DFT results

the study of adsorption in HSE06+D4 (starting from r²SCAN's structures) run on Pd₁₃S₂ (No. 2), (001) facet finished: energy change on hydrogen adsorption using the HSE06 hybrid functional with Grimme's D4 dispersion = -0.80 eV, energy change on sulfur adsorption using the HSE06 hybrid functional with Grimme's D4 dispersion = -1.73 eV, HSE06-D4 adsorption energy of H relative to that of S = 0.93 eV
the study of adsorption in HSE06+D4 (starting from r²SCAN's structures) run on Zr₂N (No. 164), (0001) facet finished: energy change on hydrogen adsorption using the HSE06 hybrid functional with Grimme's D4 dispersion = -1.54 eV, energy change on chlorine adsorption using the HSE06 hybrid functional with Grimme's D4 dispersion = -3.14 eV, HSE06-D4 adsorption energy of H relative to that of Cl = 1.60 eV